crystal & space group & method & result \\
\hline
MgO (magnesium monoxide) & No. 156 & rigid-ion Morse (force field) & unit cell volume (Z = 6) 145.3 Å³ \\
Sc$_{2}$Br$_{3}$I$_{3}$ & No. 174 & PBE & conventional cell volume (8 atoms) 383.4 Å³; volume per atom 47.93 Å³ \\